Simulation summary

At the r2SCAN+rVV10 level, trigonal Ba₂YS₃ [P-3m1, #164] shows a calculated energy gap of 0.00 eV.

According to DFT-r2SCAN, monoclinic ordered Ag₃AuSe₁.₅S₀.₅ [C2, #5] has a valence-band separation E_v1 − E_v2 of 0.01 eV.

At the r2SCAN+U and HSE06 level, monoclinic CaMnB₂O₅ [P2₁/c, #14] shows a highest longitudinal-optic (LO) polar mode frequency of 1464 cm⁻¹.

At the DFT-r2SCAN level, Th6Mn23-type Hf₆Co₂₃ shows a hafnium 5d density of states at the Fermi energy per eV per hafnium atom of 0.55 and a cobalt 3d density of states at the Fermi energy per eV per cobalt atom of 0.62.

At the DFT-r2SCAN level, the (01-18) surface of Mg3ZnO4 [R-3m] (ending in Mg3ZnO4 over Mg3ZnO4, from the bulk band edges) shows a surface ionization potential of 5.26 eV.

According to PET-OMat-S (machine-learned potential), cubic IrCoZnGa [F-43m, #216] has a formation energy of -0.25 eV per atom.

At the r2SCAN+rVV10 with HSE06 band edges level, a Li-for-Mg substitution in tetragonal ordered Mg₀.₅Zn₀.₅Se [P-4m2, #115] shows a (0/-) defect level above the top of the valence band of 0.61 eV and a (0/-) defect level below the bottom of the conduction band of 2.33 eV.

According to DFT-r2SCAN, orthorhombic Rb₅AlO₄ [Pbca, #61] has a bulk modulus B of 27 GPa.

At the DFT-r2SCAN level, hexagonal Mg₃AuAl₃Ge₂ [P-62m, #189] (remark: metallic, and in good metals electrons carry most of the heat) shows a K/G of 1.75, a compressional wave velocity of 5.35 km/s, a S-wave velocity V_S of 3.05 km/s, an average acoustic velocity of 3.39 km/s, a Debye temperature T_D of 385 K and a κ_ph,min of 0.93 W/m·K.

At the DFT-HSE06 level, C12H16Br2CuN2O3 [P-1] shows a largest magnitude of the magnetisation integrated over one Cu-centred atomic sphere of 0.71 Bohr magnetons.

At the DFT-r2SCAN level, hexagonal Mg₄IrPdSi₂ [P-6m2, #187] shows a perceptual lightness L* of 75, an a* value of 1, a CIE 1976 b* coordinate of 2 and a chroma (C*_ab) of 3.

At the DFT-PBEsol level, Ca4Al3GaO10 [C2/m] shows an orientationally averaged electronic relative permittivity ε_r,∞ of 3.547 and a long-wavelength refractive index n_∞ averaged over polarisation directions of 1.883.

At the DFT-r2SCAN level, orthorhombic KGaSb₄ [Pnma, #62] shows a mass per unit volume of 4.93 g/cm3, a ΔE vs. competing phases of -35 meV atom⁻¹ and a cohesive energy E_c of 2.64 eV per atom.

At the r2SCAN+U level, monoclinic MnAlTeO₆ [C2/c, #15] shows a net magnetization of 0.50 T.

According to r2SCAN shifted to the HSE06 gap, monoclinic NaLi₂PaS₄ [P2/m, #10] has a calculated offset of the absorption onset above the band gap of 0.24 eV, a direct absorption edge (α = 10 μm⁻¹) of 3.07 eV, a direct contribution to the absorption coefficient at 589 nm of 0.00 per μm and a theoretical maximum power conversion efficiency of a 0.5 μm thick solar cell from direct absorption of 6.4 %.

According to MACE-MPA-0 (machine-learned potential), monoclinic Cu₂CdSiS₃Se [Cm, #8] has a softest optical mode frequency at q = 0 (negative if unstable) of 53.11 cm⁻¹.